Simulation summary

Formula, Space group, Functional, Result
TiTa8, I4/mmm, PBEsol+DMFT at 600 K with a fixed double counting, "magnetic ions' share of the states at the poorer edge of the gap by DMFT, taken as 0 if there is no gap or a wide band sets it 0.00 %; electronic heat capacity coefficient by DMFT 34.2 mJ/(mol K²)"
TiVMn2, P4/mmm, DFT (r2SCAN), energy above hull 6 meV/atom; cohesive energy 4.13 eV/atom; states at Fermi level 0.65 per eV per atom; unenhanced Sommerfeld coefficient 6.12 mJ/(mol K²); density 6.45 g/cm³